## TbFe(CN)6·4H2O [Cmcm]
r²SCAN+rVV10 results
unit-cell volume (Z = 4): 1236 Å³

## LiSn2Te3 [P-3m1]
r²SCAN+rVV10 results
volume of the unit cell (Z = 1): 172.1 Å³
volume per atom: 28.68 Å³

## Cd2SeS [I-42d]
r²SCAN+rVV10 results
unit cell volume: 426.4 Å³
number of atoms in the cell: 16

## Hf3ZrBi2As2 [P3m1]
HSEsol results
conventional cell volume: 174.8 Å³
number of formula units Z: 1
volume per atom: 21.85 Å³